Task: estimate the r2SCAN result for Th2O(PO4)2 in Cmce.
Answer: mean atomic volume 16.6 A^3/atom